Pd2Y2O5 (space group P4_2/m) was studied in DFT-r2SCAN, where its vibrational Helmholtz free energy at 50 K equals 61 meV atom⁻¹, its vibrational Helmholtz free energy at 100 K equals 59 meV atom⁻¹, its vibrational Helmholtz free energy at 200 K equals 49 meV atom⁻¹, its vibrational Helmholtz free energy at 298 K equals 32 meV atom⁻¹, its vibrational Helmholtz free energy at 600 K equals -59 meV atom⁻¹ and its vibrational Helmholtz free energy at 1000 K equals -236 meV atom⁻¹.
AlGaZnTeSe3 (space group P1) was studied in r²SCAN+rVV10, where its vibrational Helmholtz free energy at 50 K equals 31 meV atom⁻¹, its vibrational Helmholtz free energy at 100 K equals 26 meV atom⁻¹, its vibrational Helmholtz free energy at 200 K equals 5 meV atom⁻¹, its vibrational Helmholtz free energy at 298 K equals -26 meV atom⁻¹, its vibrational Helmholtz free energy at 600 K equals -166 meV atom⁻¹ and its vibrational Helmholtz free energy at 1000 K equals -410 meV atom⁻¹.
SmPS (space group Pnma) was studied in DFT-r2SCAN, where its vibrational Helmholtz free energy at 50 K equals 39 meV atom⁻¹, its vibrational Helmholtz free energy at 100 K equals 36 meV atom⁻¹, its vibrational Helmholtz free energy at 200 K equals 21 meV atom⁻¹, its vibrational Helmholtz free energy at 298 K equals -4 meV atom⁻¹, its vibrational Helmholtz free energy at 600 K equals -123 meV atom⁻¹ and its vibrational Helmholtz free energy at 1000 K equals -339 meV atom⁻¹.